Calculated properties

Formula, Symmetry, Case, Method, Result
Li8N2Te, I41md, electrons, r2SCAN+SOC, Seebeck coefficient at 900 K (doping 1e+18 per cm³) -728 μV/K; Seebeck coefficient at 900 K (doping 1e+19 per cm³) -530 μV/K; Seebeck coefficient at 900 K (doping 1e+20 per cm³) -333 μV/K; Seebeck coefficient at 900 K (doping 1e+21 per cm³) -145 μV/K
Tl3MnPu2Se6, C2/m, -, r2SCAN+rVV10, states at Fermi level with spin-orbit coupling 0.42 per eV per atom
rhombohedral Al, "R3̄m, no. 166", -, DFT-r2SCAN, mean Bader basin volume (Al) 16.0 Å³
trigonal ordered HgSe₀.₅Te₀.₅, "P3m1, no. 156", 0.5 GPa, PET-MAD-S 1.6 (machine-learned potential), lowest optical phonon at the zone centre (negative if imaginary) 10.48 cm⁻¹
monoclinic ZnMnGa₄Se₈, "C2, no. 5", -, r2SCAN+rVV10, energy above hull 1 meV/atom; cohesive energy 3.54 eV/atom; density 5.06 g/cm³
KNa4I5, R-3m, -, DFT-PBEsol, lowest optical phonon at the zone centre (negative if imaginary) 29.11 cm⁻¹; mean electronic relative permittivity 3.368; long-wavelength refractive index (mean over directions) 1.835; birefringence (extraordinary less ordinary index) 0.001
orthorhombic YbGa₂Se₄, "Cccm, no. 66", -, r2SCAN+rVV10, shear modulus 24.7 GPa; Young's modulus 62.2 GPa; Poisson ratio 0.26; density 6.10 g/cm³; hydrostatic bulk modulus 41.4 GPa; universal anisotropy index 0.84
tetragonal Ca₂VO₄, "I4̄2d, no. 122", ferromagnetic (001) planes stacked antiferromagnetically, DFT-r2SCAN, lattice constant a 7.767 Å; lattice constant c 6.954 Å; density 3.089 g/cm³; mean distance to the nearest neighbour 1.943 Å
Nb3Ru3Ge2Si, P31m, -, DFT-r2SCAN, states at the Fermi level per eV per atom of its element (Nb 4d) 0.94; states at the Fermi level per eV per atom of its element (Ru 4d) 0.72; states at the Fermi level per eV per atom of its element (Ge 4s) 0.010; states at the Fermi level per eV per atom of its element (Ge 4p) 0.089; states at the Fermi level per eV per atom of its element (Si 3p) 0.16
Ba2Ti4O9F2, C2/m, "Ti vacancy, site 4i at 0.17 0 0.23", DFT-HSE06, transition level above valence band (+2/+1) 0.99 eV; transition level below conduction band (+2/+1) 3.13 eV; transition level above valence band (+1/0) 1.32 eV; transition level below conduction band (+1/0) 2.80 eV; transition level above valence band (0/-1) 1.44 eV; transition level below conduction band (0/-1) 2.68 eV
orthorhombic YNiAl, "Pbcm, no. 57", -, DFT-r2SCAN, reflectance (450 nm) 45 %; reflectance (550 nm) 52 %; reflectance (633 nm) 55 %; reflectance (650 nm) 55 %
monoclinic Co₃PdSe₈, "C2/m, no. 12", -, r2SCAN+rVV10, magnetic moment 0.00 μB per atom
Y4InN5, C2/m, -, DFT-r2SCAN, magnetic moment 0.00 μB per atom
trigonal ZnB₂C₈N₈, "P3̄m1, no. 164", -, PBEsol+D3(BJ), calculated smallest direct gap 5.385 eV
monoclinic Ca₂MnTaO₆, "P2₁/m, no. 11", -, r2SCAN+U shifted to the HSE06 gap, refractive index at long wavelengths 2.11; electronic permittivity 4.43; refractive index at 589 nm 2.19; birefringence at long wavelengths 0.135; birefringence at 589 nm 0.213; onset of direct absorption at 1 per μm 2.74 eV
rhombohedral La₂IrZn₁₆, "R3m, no. 160", -, DFT-r2SCAN, width of hyperbolic range 0.00 eV; mean interband ε2 from 800 to 2500 nm 57